La₄O₃N₂ (space group C2/m, no. 12) / r2SCAN / elastic constant (C44): 43.2 GPa / elastic constant (C55): 48.7 GPa / elastic constant (C66): 21.9 GPa / elastic constant (C15): -3.9 GPa / elastic constant (C25): -3.3 GPa / elastic constant (C35): 4.9 GPa
Zr₆P₂O (space group C2/m, no. 12) / r2SCAN / elastic constant (C44): 98.8 GPa / elastic constant (C55): 84.2 GPa / elastic constant (C66): 93.4 GPa / elastic constant (C15): -4.6 GPa / elastic constant (C25): 6.6 GPa / elastic constant (C35): -13.5 GPa
Sr₃In₂Ga₂ (space group C2/m, no. 12) / r2SCAN / elastic constant (C46): 2.6 GPa
K₂CeTeO₆ (space group Fm3̄m, no. 225) / r2SCAN / elastic constant (C11): 287 GPa / elastic constant (C12): 64.7 GPa / elastic constant (C44): 60.0 GPa
Ag₃(NO₃)₂(SCN) (space group P1̄, no. 2) / r2SCAN / elastic constant (C24): 7.0 GPa / elastic constant (C25): 1.5 GPa / elastic constant (C26): 2.9 GPa / elastic constant (C34): 10.6 GPa / elastic constant (C35): -0.2 GPa / elastic constant (C36): 0.7 GPa
ordered Bi₂Se₂.₅S₀.₅ (space group C2/m, no. 12) / r2SCAN+rVV10 / elastic constant (C11): 73.4 GPa / elastic constant (C12): 16.6 GPa / elastic constant (C13): 18.0 GPa / elastic constant (C22): 87.2 GPa / elastic constant (C23): 29.7 GPa / elastic constant (C33): 51.2 GPa
V₄C₃ (space group Cmmm, no. 65) / r2SCAN / elastic constant (C11): 429 GPa / elastic constant (C12): 155 GPa / elastic constant (C13): 153 GPa / elastic constant (C22): 557 GPa / elastic constant (C23): 107 GPa / elastic constant (C33): 504 GPa
Sr₂MgRh₄Sn₃ (space group P4̄m2, no. 115) / r2SCAN / elastic constant (C11): 134 GPa / elastic constant (C12): 62.0 GPa / elastic constant (C13): 82.8 GPa / elastic constant (C33): 130 GPa / elastic constant (C44): 32.6 GPa / elastic constant (C66): 39.9 GPa
LaVN₂ (space group C2, no. 5) / r2SCAN / elastic constant (C44): 68.6 GPa / elastic constant (C55): 62.5 GPa / elastic constant (C66): 54.2 GPa / elastic constant (C15): -11.8 GPa / elastic constant (C25): 7.0 GPa / elastic constant (C35): 1.9 GPa
Sc₂C (space group P3̄m1, no. 164) / r2SCAN / elastic constant (C11): 202 GPa / elastic constant (C12): 55.3 GPa / elastic constant (C13): 21.8 GPa / elastic constant (C33): 151 GPa / elastic constant (C44): 10.2 GPa / elastic constant (C14): -7.1 GPa
Hf2AlGe (space group P21/m) / r2SCAN / elastic constant (C46): 30.4 GPa
Sr2AgZn4Si3 (space group P-4m2) / r2SCAN / elastic constant (C11): 123 GPa / elastic constant (C12): 31.2 GPa / elastic constant (C13): 51.1 GPa / elastic constant (C33): 126 GPa / elastic constant (C44): 40.6 GPa / elastic constant (C66): 36.3 GPa
Y₄IrAg₃ (space group P4/mmm, no. 123) / r2SCAN / elastic constant (C11): 119 GPa / elastic constant (C12): 70.4 GPa / elastic constant (C13): 65.7 GPa / elastic constant (C33): 111 GPa / elastic constant (C44): 36.4 GPa / elastic constant (C66): 33.6 GPa
weberite-type Na₂ZnAlF₇ / r2SCAN / elastic constant (C11): 120 GPa / elastic constant (C12): 50.3 GPa / elastic constant (C13): 34.6 GPa / elastic constant (C22): 124 GPa / elastic constant (C23): 52.0 GPa / elastic constant (C33): 120 GPa
Sc₆Co₂Rh (space group Immm, no. 71) / r2SCAN / elastic constant (C11): 148 GPa / elastic constant (C12): 64.2 GPa / elastic constant (C13): 51.0 GPa / elastic constant (C22): 130 GPa / elastic constant (C23): 63.7 GPa / elastic constant (C33): 144 GPa
ordered WTe₀.₅Se₁.₅ (space group P6̄m2, no. 187) / r2SCAN+rVV10 / elastic constant (C11): 188 GPa / elastic constant (C12): 37.7 GPa / elastic constant (C13): 11.2 GPa / elastic constant (C33): 48.0 GPa / elastic constant (C44): 16.6 GPa
SrTi3(BO3)4 (space group C2) / r2SCAN+U / elastic constant (C11): 206 GPa / elastic constant (C12): 167 GPa / elastic constant (C13): 118 GPa / elastic constant (C22): 319 GPa / elastic constant (C23): 91.3 GPa / elastic constant (C33): 252 GPa
MnSiO3 (space group C2/c) / r2SCAN+U / elastic constant (C46): 1.0 GPa
MgZrPd₂Al₂ (space group P3̄m1, no. 164) / r2SCAN / elastic constant (C11): 220 GPa / elastic constant (C12): 107 GPa / elastic constant (C13): 72.2 GPa / elastic constant (C33): 158 GPa / elastic constant (C44): 37.9 GPa / elastic constant (C14): -5.6 GPa
Cu₃Mn₂F₁₂·12H₂O (space group P1̄, no. 2) / r2SCAN+U / elastic constant (C45): -0.9 GPa / elastic constant (C46): 1.0 GPa / elastic constant (C56): -0.2 GPa
YbAuZn (space group Pnma, no. 62) / r2SCAN / elastic constant (C11): 99.1 GPa / elastic constant (C12): 56.1 GPa / elastic constant (C13): 48.7 GPa / elastic constant (C22): 120 GPa / elastic constant (C23): 90.0 GPa / elastic constant (C33): 108 GPa
K2CaZr(C2O4)4·8H2O (space group I-4) / r2SCAN+rVV10 / elastic constant (C16): 2.8 GPa
TaAl₁₀ (space group Fd3̄m, no. 227) / r2SCAN / elastic constant (C11): 128 GPa / elastic constant (C12): 78.5 GPa / elastic constant (C44): 72.0 GPa
AgTi2S4 (space group Fd-3m) / r2SCAN / elastic constant (C11): 110 GPa / elastic constant (C12): 75.7 GPa / elastic constant (C44): 32.6 GPa